With r2SCAN+U, we obtain for NdMnO4 [I41/amd, #141] a net moment without 4f moments of 0.00 μB per formula unit.
With r2SCAN, we obtain for Sr2SmCu2TaO8 [P4/mmm] a net moment without 4f moments of 0.00 μB per formula unit.